CdO in Pm-3m
functional: DFT-r2SCAN
remark: has imaginary modes
phonon ω_min (imaginary modes negative): -245 1/cm

monoclinic calcium iron tungsten oxide Ca3Fe2W2O12 in Pm
functional: r2SCAN+U
remark: has imaginary modes
phonon ω_min (imaginary modes negative): -107 1/cm
frequency of the highest phonon mode: 895 1/cm
highest zone-centre LO frequency: 895 1/cm

hexagonal barium lanthanum ruthenium oxide Ba3LaRu2O9 in P63/mmc
functional: DFT-r2SCAN
remark: has imaginary modes
phonon ω_min (imaginary modes negative): -45 1/cm
frequency of the highest phonon mode: 778 1/cm

monoclinic Mn2As2O7 in C2/m
functional: r2SCAN+U
remark: has imaginary modes
phonon ω_min (imaginary modes negative): -66 1/cm
frequency of the highest phonon mode: 1018 1/cm
highest zone-centre LO frequency: 1018 1/cm

tetragonal calcium manganese antimonide CaMnSb2 in P4/nmm
functional: r2SCAN+rVV10
remark: has imaginary modes
phonon ω_min (imaginary modes negative): -73 1/cm

monoclinic ZrSnP2O8 in C2/m
functional: DFT-r2SCAN
remark: has imaginary modes
phonon ω_min (imaginary modes negative): -104 1/cm
frequency of the highest phonon mode: 1185 1/cm

monoclinic lanthanum bismuth oxide LaBi5O9 in Cm
functional: r2SCAN+rVV10
remark: has imaginary modes
phonon ω_min (imaginary modes negative): -68 1/cm
frequency of the highest phonon mode: 630 1/cm
highest zone-centre LO frequency: 629 1/cm

tetragonal iron aluminum germanide Fe2AlGe in P4/mmm
functional: DFT-r2SCAN
remark: has imaginary modes
phonon ω_min (imaginary modes negative): -162 1/cm
frequency of the highest phonon mode: 361 1/cm